Calculated properties

Task: estimate the HSE06+SOC result for BeZnSn2As4 [I-42m].
Answer: thermoelectric power of the undoped crystal at 600 K with density-of-states scattering -430 uV/K and thermoelectric power of the undoped crystal at 900 K with density-of-states scattering -365 uV/K

Q: What does HSE06+SOC give for Bi4GeTe6S [P-3m1]?
A: The thermoelectric power of the undoped crystal at 600 K with density-of-states scattering is -72 uV/K and the thermoelectric power of the undoped crystal at 900 K with density-of-states scattering is -74 uV/K.

Task: estimate the r2SCAN+SOC result for vacancy-ordered double perovskite Cs2PtBr6 (remark: The undoped crystal's own electrons and holes change the coefficient by 10 μV/K or more up to 10¹⁸ per cm³ at 900 K, and the second set's often at heavier doping and lower temperature too. Those values hang on the gap, and on giving electrons and holes the same relaxation time. r2SCAN usually makes a gap too narrow. HSE06 gives these bands a gap of 2.20 eV).
Answer: thermoelectric power of the undoped crystal at 900 K with density-of-states scattering -797 uV/K

Task: estimate the HSE06+SOC result for alpha-SnSe [Pnma].
Answer: thermoelectric power of the undoped crystal at 600 K with density-of-states scattering -689 uV/K and thermoelectric power of the undoped crystal at 900 K with density-of-states scattering -463 uV/K

Task: estimate the HSE06+SOC result for Ge3Te2Se [Pmmn].
Answer: thermoelectric power of the undoped crystal at 900 K with density-of-states scattering 250 uV/K

Q: What does r2SCAN+SOC give for MgIn2GeN4 [I-42m] (remark: The undoped crystal's own electrons and holes change the coefficient by 10 μV/K or more up to 10¹⁸ per cm³ at 900 K, and the second set's often at heavier doping and lower temperature too. Those values hang on the gap, and on giving electrons and holes the same relaxation time. r2SCAN usually makes a gap too narrow. HSE06 gives these bands a gap of 1.94 eV)?
A: The thermoelectric power of the undoped crystal at 900 K with density-of-states scattering is -647 uV/K.

Task: estimate the HSE06+SOC result for monoclinic Cu2SiS3 [Cc].
Answer: thermoelectric power of the undoped crystal at 900 K with density-of-states scattering -17 uV/K

Q: What does r2SCAN+SOC give for Ag2HgGeSe2S2 [Fmm2] (remark: The undoped crystal's own electrons and holes change the coefficient by 10 μV/K or more up to 10¹⁸ per cm³ at 300 K, up to 10¹⁹ at 600 K and up to 10²⁰ at 900 K, and the second set's often at heavier doping and lower temperature too. Those values, of which some even have their sign reversed, hang on the gap, and on giving electrons and holes the same relaxation time. r2SCAN usually makes a gap too narrow. HSE06 gives these bands a gap of 0.82 eV)?
A: The thermoelectric power of the undoped crystal at 300 K with density-of-states scattering is -331 uV/K, the thermoelectric power of the undoped crystal at 600 K with density-of-states scattering is -142 uV/K and the thermoelectric power of the undoped crystal at 900 K with density-of-states scattering is -93 uV/K.

Q: What does HSE06+SOC give for MgCuAs [P4/nmm]?
A: The thermoelectric power of the undoped crystal at 300 K with density-of-states scattering is 236 uV/K, the thermoelectric power of the undoped crystal at 600 K with density-of-states scattering is 95 uV/K and the thermoelectric power of the undoped crystal at 900 K with density-of-states scattering is 50 uV/K.

Task: estimate the r2SCAN+SOC result for ordered Mg0.5Hg0.5SiP2 [I-4].
Answer: thermoelectric power of the undoped crystal at 900 K with density-of-states scattering -964 uV/K